Computed values

V6P2N in #12 by r2SCAN meta-GGA (remark: metallic, and in good metals electrons carry most of the heat) → K/G 1.89, compressional wave velocity 8.04 km s⁻¹, transverse elastic wave velocity vt 4.48 km s⁻¹, mean sound speed 4.99 km s⁻¹, TD 652 K, amorphous limit of the lattice thermal conductivity 1.8 W/m·K
Sr6Mn3FeO14 in Amm2 by r²SCAN+U (remark: metallic, and in good metals electrons carry most of the heat) → K/G 1.65, compressional wave velocity 6.92 km s⁻¹, transverse elastic wave velocity vt 4.01 km s⁻¹, mean sound speed 4.45 km s⁻¹, TD 575 K, amorphous limit of the lattice thermal conductivity 1.6 W/m·K
La2FeCoSi2 in #115 by r2SCAN meta-GGA (remark: metallic, and in good metals electrons carry most of the heat) → K/G 1.40, compressional wave velocity 3.95 km s⁻¹, transverse elastic wave velocity vt 2.39 km s⁻¹, mean sound speed 2.64 km s⁻¹, TD 289 K, amorphous limit of the lattice thermal conductivity 0.66 W/m·K
SrFe2OSe2 in #59 by r2SCAN meta-GGA → K/G 1.98, compressional wave velocity 4.18 km s⁻¹, transverse elastic wave velocity vt 2.30 km s⁻¹, mean sound speed 2.56 km s⁻¹, TD 278 K, amorphous limit of the lattice thermal conductivity 0.65 W/m·K
MgZn8 in #139 by r2SCAN meta-GGA (remark: metallic, and in good metals electrons carry most of the heat) → K/G 6.78, compressional wave velocity 3.74 km s⁻¹, transverse elastic wave velocity vt 1.31 km s⁻¹, mean sound speed 1.49 km s⁻¹, TD 181 K, amorphous limit of the lattice thermal conductivity 0.59 W/m·K
LaMgGeF in #129 by r2SCAN meta-GGA → K/G 1.54, compressional wave velocity 5.17 km s⁻¹, transverse elastic wave velocity vt 3.05 km s⁻¹, mean sound speed 3.38 km s⁻¹, TD 370 K, amorphous limit of the lattice thermal conductivity 0.85 W/m·K
La6ScZn2 in #12 by r2SCAN meta-GGA (remark: metallic, and in good metals electrons carry most of the heat) → K/G 2.10, compressional wave velocity 3.01 km s⁻¹, transverse elastic wave velocity vt 1.62 km s⁻¹, mean sound speed 1.81 km s⁻¹, TD 172 K, amorphous limit of the lattice thermal conductivity 0.36 W/m·K
SrAu2Al3 in #12 by r2SCAN meta-GGA (remark: metallic, and in good metals electrons carry most of the heat) → K/G 2.07, compressional wave velocity 4.29 km s⁻¹, transverse elastic wave velocity vt 2.32 km s⁻¹, mean sound speed 2.59 km s⁻¹, TD 283 K, amorphous limit of the lattice thermal conductivity 0.67 W/m·K